r2SCAN+rVV10 run on rhombohedral RbNdO2(10-14) with a cubic LaCd(110) overlayer finished: shortest distance across = 2.27 Å, interface dipole = 2.97 eV
r2SCAN+rVV10 run on cubic BaO(100) with a tetragonal MnIr(112) overlayer finished: shortest distance across = 1.99 Å, interface dipole = 3.07 eV
r2SCAN+rVV10 run on monoclinic As2Se3(010) with a tetragonal Nb5Te4(100) overlayer finished: shortest distance across = 2.84 Å, interface dipole = -0.31 eV
r2SCAN+rVV10 run on tetragonal HfO2(101) with a rhombohedral MoB2(01-12) overlayer finished: shortest distance across = 1.47 Å, interface dipole = -0.255 eV
r2SCAN+rVV10 run on tetragonal Cu2CdSiTe4(001) with a monoclinic Ir4Si5(001) overlayer finished: shortest distance across = 2.37 Å, interface dipole = 0.78 eV
r2SCAN+rVV10 run on trigonal Hf2N2S(0001) with a trigonal IrGe4(0001) overlayer finished: shortest distance across = 1.95 Å
r2SCAN+rVV10 run on Fddd TiSi2(001) on P-3m1 PtS2(0001) finished: shortest distance across = 2.21 Å, interface dipole = -1.67 eV
r2SCAN+rVV10 run on α-Mg3Sb2(0001) with a hexagonal MgB2(0001) overlayer finished: shortest distance across = 2.22 Å